DFT results

DFT (r2SCAN) run on Cu3Pd13S7 (space group R3m) finished: volume of the unit cell (hexagonal axes, Z = 3) = 1062 Å³
MACE-MPA-0 (machine-learned potential) run on FeNi2HgN (space group P4/mmm) finished: volume of the unit cell (Z = 1) = 59.29 Å³, volume per atom = 11.86 Å³
MACE-MPA-0 (machine-learned potential) run on Ca2HfNb3Ir4 (space group C222) finished: volume of the unit cell (Z = 2) = 423.2 Å³
r2SCAN+D3(BJ) run on InGaAlS3 (space group Cm) finished: volume of the unit cell (Z = 4) = 556.3 Å³
PET-OMat-S (machine-learned potential) run on CoRu3GeSi3 (space group Pm) finished: volume of the unit cell = 108.4 Å³, number of atoms in the cell = 8
rev-vdW-DF2 run on Er2NCl2 (space group P-3m1) finished: volume of the unit cell (Z = 1) = 98.35 Å³
MACE-MPA-0 (machine-learned potential) run on HfSi2O6 (space group C222) finished: volume of the unit cell = 307.6 Å³, number of atoms in the cell = 18
TM run on LaAlH6 (space group R-3m) finished: volume of the unit cell (hexagonal axes, Z = 3) = 219.0 Å³
SOGGA11 run on InAl4N2P3 (space group R3m) finished: volume of the unit cell (hexagonal axes, 30 atoms) = 515.3 Å³
MACE-MPA-0 (machine-learned potential) run on Pb4Sn2Se4TeS (space group Amm2) finished: volume of the unit cell (24 atoms) = 723.3 Å³, volume per atom = 30.14 Å³
hybrid DFT (HSE06) run on CsRbAu2S4 (space group P4/m) finished: volume of the unit cell = 229.9 Å³, number of atoms in the cell = 8, volume per atom = 28.73 Å³
r2SCAN+D4 run on Ga4V2O11 (space group R32) finished: volume of the unit cell (hexagonal axes) = 581.9 Å³, number of formula units Z = 3, volume per atom = 11.41 Å³
DFT (r2SCAN) run on SrIrGa2 (space group Pmmn) finished: volume of the unit cell = 173.7 Å³, number of formula units Z = 2, volume per atom = 21.71 Å³
DFT-PBEsol run on Sc2AlN3 (space group Immm) finished: volume of the unit cell = 123.9 Å³, number of atoms in the cell = 12, volume per atom = 10.32 Å³
r2SCAN+U run on K2NiPt3O6 (space group R-3m) finished: volume of the unit cell (hexagonal axes) = 592.2 Å³, number of formula units Z = 3, volume per atom = 16.45 Å³
DFT (r2SCAN) run on Y2TiMoO8 (space group I-4) finished: volume of the unit cell = 291.0 Å³, number of atoms in the cell = 24